Computed values

Q: What does r2SCAN+rVV10 give for SnHgAg₂Te₃S (#1)?
A: The unit-cell volume is 243.7 Å³ and the number of atoms in the cell is 8.

Task: estimate the r2SCAN result for Ir₃ZrB₂ (#191).
Answer: unit-cell volume 77.46 Å³, number of atoms in the cell 6 and volume per atom 12.91 Å³

Task: estimate the r2SCAN result for BeCoSi (#129).
Answer: unit-cell volume 65.76 Å³ and number of atoms in the cell 6

Q: What does LDA give for CuAsTe (Pnma)?
A: The unit-cell volume is 283.7 Å³ and the number of atoms in the cell is 12.

Q: What does r2SCAN give for TaFr₂F₇ (#15)?
A: The unit-cell volume is 792.8 Å³ and the number of atoms in the cell is 40.

Task: estimate the rVV10 result for Hf3STe3Se2 (P1).
Answer: unit-cell volume 257.2 Å³ and number of atoms in the cell 9

Task: estimate the SevenNet-l3i5+D3(BJ) (machine-learned potential) result for Ga₆Ca₄O₁₂S (#217).
Answer: unit-cell volume (Z = 2) 793.1 Å³

Task: estimate the PET-OMat-S (machine-learned potential) result for VLi₆PO₈ (#6).
Answer: unit-cell volume 166.7 Å³ and number of atoms in the cell 16